DFT results

MnFrP (P4/nmm) | r²SCAN + SOC | MAE density 0.57 MJ/m³ | magnetic anisotropy energy (MAE) 0.30 meV per magnetic atom
Cr₂FeFrO₈ (P3̄) | r²SCAN + SOC | MAE density 0.036 MJ/m³ | magnetic anisotropy energy (MAE) 0.047 meV per magnetic atom
Mn4Zn5 (I4/mmm) | r²SCAN + SOC | MAE density -0.27 MJ/m³ | magnetic anisotropy energy (MAE) -0.054 meV per magnetic atom
LaVSn (P4/nmm) | r²SCAN + SOC | MAE density -0.82 MJ/m³ | magnetic anisotropy energy (MAE) -0.42 meV per magnetic atom
Mn₃V₂Zr (P4/mmm) | r²SCAN + SOC | MAE density 0.35 MJ/m³ | magnetic anisotropy energy (MAE) 0.040 meV per magnetic atom | μ₀H_K 2.1 T | magnetic hardness parameter 1.56 | BH_max limit 36 kJ/m³ | magnetization due to electron spin 0.43 T
Bi₂Mn₂Ca (P2₁/m) | r²SCAN + SOC | MAE density 1.53 MJ/m³ | magnetic anisotropy energy (MAE) 0.63 meV per magnetic atom
Rh₂Ni (Immm) | r²SCAN + SOC | MAE density 1.85 MJ/m³ | magnetic anisotropy energy (MAE) 0.15 meV per magnetic atom | μ₀H_K 9.1 T | magnetic hardness parameter 2.99 | BH_max limit 52 kJ/m³ | magnetization due to electron spin 0.51 T
Ir₂RhNiCo₄ (P4/mmm) | r²SCAN + SOC | MAE density 21.5 MJ/m³ | magnetic anisotropy energy (MAE) 2.7 meV per magnetic atom | μ₀H_K 39 T | magnetic hardness parameter 3.77 | BH_max limit 379 kJ/m³ | magnetization due to electron spin 1.38 T
MnIr6Al5 (Cmmm) | r²SCAN + SOC | MAE density 0.39 MJ/m³ | magnetic anisotropy energy (MAE) 0.40 meV per magnetic atom | μ₀H_K 3.0 T | magnetic hardness parameter 2.14 | BH_max limit 21 kJ/m³ | magnetization due to electron spin 0.33 T
IrScO₄ (P2₁/c) | r²SCAN + SOC | MAE density 28.7 MJ/m³ | magnetic anisotropy energy (MAE) 12 meV per magnetic atom
Fe₂LuB₂ (I4/mmm) | r²SCAN + SOC | MAE density 3.78 MJ/m³ | magnetic anisotropy energy (MAE) 0.65 meV per magnetic atom | μ₀H_K 13 T | magnetic hardness parameter 3.07 | BH_max limit 100 kJ/m³ | magnetization due to electron spin 0.71 T
Pt₂MnSc (I4/mmm) | r²SCAN + SOC | MAE density 0.60 MJ/m³ | magnetic anisotropy energy (MAE) 0.24 meV per magnetic atom | μ₀H_K 1.9 T | magnetic hardness parameter 1.07 | BH_max limit 132 kJ/m³ | magnetization due to electron spin 0.81 T
MnAgSe₂ (P3̄m1) | r²SCAN + SOC | MAE density -0.88 MJ/m³ | magnetic anisotropy energy (MAE) -0.44 meV per magnetic atom | magnetization due to electron spin 0.57 T
Fe3RhPt2 (P4/mmm) | r²SCAN + SOC | MAE density -8.88 MJ/m³ | magnetic anisotropy energy (MAE) -1.5 meV per magnetic atom
Li2CdIrF8 (Cmmm) | r²SCAN + SOC | MAE density 14.1 MJ/m³ | magnetic anisotropy energy (MAE) 13 meV per magnetic atom | magnetization due to electron spin 0.08 T
GaPtPdMn (I4̄m2) | r²SCAN + SOC | MAE density 4.94 MJ/m³ | magnetic anisotropy energy (MAE) 1.8 meV per magnetic atom